Computed values

MgIr2O6 [P42/mnm, no. 136] by r²SCAN -> −Re(ε)/Im(ε) at a wavelength of 633 nm 0.09, opaque-surface solar absorptance α_sol 61 %, light transmittance τv of a 10 nm layer 63 %, bandwidth of hyperbolic dispersion 0.00 eV, absorptive part ε2 of the interband dielectric function averaged from 800 to 2500 nm 21